r2SCAN+rVV10 predicts that Ga3Si4S3 in P3m1 has a unit-cell volume of 423.6 Å³ and a number of formula units Z of 2.

r2SCAN gives Tm2Co3Si in P63/mmc a unit-cell volume (12 atoms) of 181.3 Å³ and a volume per atom of 15.11 Å³.